| crystal | theory | result |
|---|---|---|
| B2 AuY | GGA-PBEsol | unit-cell volume 44.64 Å³; number of atoms in the cell 2 |
| Rh (rhodium) | GGA-PBEsol | unit-cell volume (4 atoms) 53.99 Å³ |